First-principles data

At the r2SCAN level, In₂CuBa₈ (#12) shows an energy above hull (E_hull) of 38 meV per atom, a crystal binding energy relative to isolated atoms of 2.50 eV per atom, a Fermi-level density of states of 0.66 per eV per atom, an unrenormalised electronic heat capacity coefficient of 17.1 mJ/(mol K²) and a ρ of 4.66 g/cm³.

At the r2SCAN level, Pd₅RhSc₄ (#12) shows an energy above hull (E_hull) of 44 meV per atom, a crystal binding energy relative to isolated atoms of 5.11 eV per atom, a Fermi-level density of states of 0.44 per eV per atom, an unrenormalised electronic heat capacity coefficient of 10.4 mJ/(mol K²) and a ρ of 8.10 g/cm³.

According to r2SCAN, Dy-123 (Cu₃DyBa₂O₇) has an energy above hull (E_hull) of 9 meV per atom, a Fermi-level density of states of 0.19 per eV per atom, an unrenormalised electronic heat capacity coefficient of 6.0 mJ/(mol K²), a ρ of 7.16 g/cm³ and a non-4f contribution to the total magnetic moment of 0.00 μB per formula unit.

According to PET-OMAD-S (machine-learned potential), Ru₂TiGe (#123) has an entropy (298.15 K) of 110.64 J/(mol K).

According to PBEsol+DMFT, NbWHfC₃ (#107) has a linear specific heat coefficient γ of 5.466 mJ/(mol K²).

At the PBEsol+DMFT level, Ga₄Ti₂La (#139) shows a linear specific heat coefficient γ of 17.612 mJ/(mol K²).

At the r2SCAN level, Al₆GaCu₁₀ (#162) shows an energy above hull (E_hull) of 86 meV per atom, a crystal binding energy relative to isolated atoms of 3.86 eV per atom, a Fermi-level density of states of 0.20 per eV per atom, an unrenormalised electronic heat capacity coefficient of 8.2 mJ/(mol K²) and a ρ of 6.50 g/cm³.

According to r2SCAN, Pd₉Nb₂Sb (#123) has an energy above hull (E_hull) of 63 meV per atom, a crystal binding energy relative to isolated atoms of 4.73 eV per atom, a Fermi-level density of states of 0.47 per eV per atom, an unrenormalised electronic heat capacity coefficient of 13.3 mJ/(mol K²), a ρ of 11.15 g/cm³ and a formation energy per atom including spin-orbit coupling of -0.373 eV per atom.